First-principles data

HfZr₂Ir₂CuAl₃ (No. 38) was studied in r2SCAN meta-GGA, where its imaginary part of the interband dielectric function at 0.5 eV equals 14, its imaginary part of the interband dielectric function at 0.75 eV equals 28, its imaginary part of the interband dielectric function at 1 eV equals 44, its imaginary part of the interband dielectric function at 1.25 eV equals 39, its imaginary part of the interband dielectric function at 1.5 eV equals 38 and its imaginary part of the interband dielectric function at 2 eV equals 23.
Within r2SCAN meta-GGA, Ba2NiAlN3 (Pmc21) is found to have a mass per unit volume of 5.35 g/cc, a ΔE vs. competing phases of 105 meV per atom and an E_coh of 4.63 eV/atom.
Within r2SCAN+rVV10, Gd₆NiTe₂ (No. 189) is found to have a mass per unit volume of 8.60 g/cc.
Within r2SCAN meta-GGA, LaMnCoP₂ (No. 119) is found to have a zz component of the La electric-field-gradient tensor in its principal axis system of -2.40 ×10²¹ V/m², an asymmetry parameter η of the La EFG tensor of 0.11, an absolute value of the nuclear quadrupole coupling constant of lanthanum of 11.9 MHz, a highest-frequency La NQR line of 2.56 MHz, a zz component of the Mn electric-field-gradient tensor in its principal axis system of 0.91 ×10²¹ V/m² and an asymmetry parameter η of the Mn EFG tensor of 0.31.
Within HSE06 hybrid DFT, TeAt₃ (No. 12) is found to have a calculated minimum direct energy gap of 1.70 eV, a calculated E_gap with SO coupling of 1.07 eV and a calculated minimum direct band gap with spin-orbit coupling of 1.27 eV.
Mg₂TiO₄ (No. 74) was studied in rigid-ion Morse (force field), where its softest optical mode frequency at q = 0 (negative if unstable) equals 166.3 cm^-1.
ordered SrSn₀.₂₅Si₀.₇₅ (No. 25) was studied in r2SCAN meta-GGA, where its average interband ε₂ between 800 and 2500 nm equals 8.2.
Within GGA-PBEsol, RuNiIr (No. 107) is found to have a V/N of 12.7 Å³/atom.
Within r2SCAN+SOC, C₄H₆N₂O₇SSr (No. 2) is found to have a valence-band spin splitting of 0.00 meV, a VB spin-splitting coefficient α of 0.00 eV Å, a conduction band spin-splitting energy of 0.00 meV and a SOC-induced spin-splitting parameter α (conduction band) of 0.00 eV Å.
Mo2CoIr5 (Amm2) was studied in r2SCAN meta-GGA, where its magnetic moment per atom equals 0.00 μ_B/atom.
Within r2SCAN meta-GGA, YScSi₂O₇ (No. 5) is found to have a maximum longitudinal piezoelectric stress coefficient of 0.80 C m⁻², a maximum longitudinal piezoelectric coefficient d33* of 6.3 pC/N, a maximum shear piezoelectric charge constant of 13.5 pC/N, a magnitude of the piezoelectric charge constant under hydrostatic pressure of 2.2 pC/N, a longitudinal g_max of 69.2 mV m/N and a largest electromechanical coupling k_t² of 3.3 %.
Within r2SCAN meta-GGA, V₄W₂Ga₃C₃ (No. 15) is found to have a plasma frequency of 3.80 eV, an rms electron group velocity at EF of 3.81 ×10⁵ m/s, an electrical resistivity times electron MFP of 14.1 ×10⁻¹⁶ Ω m², a minimum plasma energy ħω_p of 2.20 eV, a ħω_p (max) of 4.39 eV and an electrical resistivity times electron mean free path (ρ·λ) for transport along the best axis of 11.0 ×10⁻¹⁶ Ω m².